At the DFT (r2SCAN) level, La2Ni4CuB4 (space group C2/m) shows a stiffness coefficient c11 of 282 GPa, a stiffness coefficient c12 of 107 GPa, a stiffness coefficient c13 of 76.8 GPa, a stiffness coefficient c22 of 204 GPa, a stiffness coefficient c23 of 92.8 GPa and a stiffness coefficient c33 of 221 GPa.

At the DFT (r2SCAN) level, Al4ZrC4 (space group P-3m1, No. 164) shows a stiffness coefficient c11 of 369 GPa, a stiffness coefficient c12 of 124 GPa, a stiffness coefficient c13 of 71.9 GPa, a stiffness coefficient c33 of 391 GPa, a stiffness coefficient c44 of 125 GPa and a stiffness coefficient c14 of 10.3 GPa.

According to DFT (r2SCAN), SnZn8Au6 (space group R-3, No. 148) has a stiffness coefficient c15 of -6.2 GPa.

According to r²SCAN+rVV10, Sr3Bi2 (space group R-3) has a stiffness coefficient c11 of 59.6 GPa, a stiffness coefficient c12 of 24.1 GPa, a stiffness coefficient c13 of 15.5 GPa, a stiffness coefficient c33 of 45.8 GPa, a stiffness coefficient c44 of 18.5 GPa and a stiffness coefficient c14 of 0.8 GPa.

At the DFT (r2SCAN) level, Cu2Ni4Si7 (space group C2/m, No. 12) shows a stiffness coefficient c44 of 94.4 GPa, a stiffness coefficient c55 of 71.7 GPa, a stiffness coefficient c66 of 51.7 GPa, a stiffness coefficient c15 of -5.6 GPa, a stiffness coefficient c25 of -27.7 GPa and a stiffness coefficient c35 of 13.8 GPa.

According to DFT (r2SCAN), Ag2BeGeS4 (space group I-4) has a stiffness coefficient c11 of 98.8 GPa, a stiffness coefficient c12 of 62.1 GPa, a stiffness coefficient c13 of 60.1 GPa, a stiffness coefficient c33 of 81.3 GPa, a stiffness coefficient c44 of 23.8 GPa and a stiffness coefficient c66 of 37.3 GPa.

According to DFT (r2SCAN), Sr5B3O9Cl (space group C2221, No. 20) has a stiffness coefficient c44 of 28.0 GPa, a stiffness coefficient c55 of 17.6 GPa and a stiffness coefficient c66 of 31.2 GPa.

At the DFT (r2SCAN) level, Cu2ZnSnSe3S (space group Cm) shows a stiffness coefficient c44 of 38.1 GPa, a stiffness coefficient c55 of 38.9 GPa, a stiffness coefficient c66 of 16.4 GPa, a stiffness coefficient c15 of 0.1 GPa, a stiffness coefficient c25 of 0.0 GPa and a stiffness coefficient c35 of -0.2 GPa.

At the DFT (r2SCAN) level, Fe2Hf2Si2C (space group C2/m, No. 12) shows a stiffness coefficient c11 of 329 GPa, a stiffness coefficient c12 of 84.4 GPa, a stiffness coefficient c22 of 330 GPa, a stiffness coefficient c23 of 141 GPa and a stiffness coefficient c33 of 304 GPa.

According to r²SCAN+rVV10, Sr3AsN (space group Pnma) has a stiffness coefficient c44 of 35.4 GPa, a stiffness coefficient c55 of 35.9 GPa and a stiffness coefficient c66 of 38.2 GPa.

According to r²SCAN+rVV10, C22H24Cd2N10O12S2 (space group P-1, No. 2) has a stiffness coefficient c11 of 26.5 GPa, a stiffness coefficient c12 of 14.8 GPa, a stiffness coefficient c13 of 10.9 GPa, a stiffness coefficient c22 of 27.1 GPa, a stiffness coefficient c23 of 10.8 GPa and a stiffness coefficient c33 of 14.5 GPa.

At the DFT (r2SCAN) level, Bi2CuSe4O12 (space group P21/c, No. 14) shows a stiffness coefficient c11 of 61.2 GPa, a stiffness coefficient c12 of 24.1 GPa, a stiffness coefficient c13 of 29.1 GPa, a stiffness coefficient c22 of 50.8 GPa, a stiffness coefficient c23 of 36.6 GPa and a stiffness coefficient c33 of 104 GPa.

According to r²SCAN+rVV10, C20H14O10Zn (space group P-1, No. 2) has a stiffness coefficient c24 of 0.2 GPa, a stiffness coefficient c25 of -2.1 GPa, a stiffness coefficient c26 of -5.8 GPa, a stiffness coefficient c34 of 7.2 GPa, a stiffness coefficient c35 of -13.1 GPa and a stiffness coefficient c36 of -6.2 GPa.

According to r²SCAN+rVV10, C10H14B2Cl4N2O4Pt (space group P-1) has a stiffness coefficient c44 of 10.1 GPa, a stiffness coefficient c55 of 18.7 GPa, a stiffness coefficient c66 of 7.7 GPa, a stiffness coefficient c14 of -7.2 GPa, a stiffness coefficient c15 of -2.6 GPa and a stiffness coefficient c16 of 6.2 GPa.

According to DFT (r2SCAN), Cu2Ni4Fe (space group C2/m, No. 12) has a stiffness coefficient c44 of 126 GPa, a stiffness coefficient c55 of 72.4 GPa, a stiffness coefficient c66 of 122 GPa, a stiffness coefficient c15 of -31.6 GPa, a stiffness coefficient c25 of -4.3 GPa and a stiffness coefficient c35 of 33.7 GPa.

At the DFT (r2SCAN) level, CuGd2RbS4 (space group Cmcm, No. 63) shows a stiffness coefficient c11 of 115 GPa, a stiffness coefficient c12 of 35.5 GPa, a stiffness coefficient c13 of 25.4 GPa, a stiffness coefficient c22 of 85.0 GPa, a stiffness coefficient c23 of 39.6 GPa and a stiffness coefficient c33 of 104 GPa.